r²SCAN predicts that Ti₃N in R-3c has a ρ(300 K) for 8 nm × 8 nm wire (r2SCAN, SOC-corrected where applicable) of 62.5 μΩ-cm, an electron Drude lifetime τD at T = 300 K from r2SCAN, with spin–orbit correction if any of 7.8 fs, a phonon-limited resistivity at 77 K from the Ziman formula (r2SCAN, including any spin-orbit correction) of 7.65 μΩ-cm, an unscreened plasma frequency (r2SCAN, spin-orbit corrected where applicable) of 2.79 eV, a r2SCAN phonon-limited temperature coefficient of resistivity α at 300 K with any correction for spin-orbit coupling of 0.407 % per K and a maximum-to-minimum directional resistivity ratio from r2SCAN with any spin-orbit coupling correction of 2.00.

r²SCAN predicts that Sc₄N₃ in C2/m (spin-orbit: if heavy) has a ρ(300 K) for 8 nm × 8 nm wire (r2SCAN, SOC-corrected where applicable) of 27.7 μΩ-cm.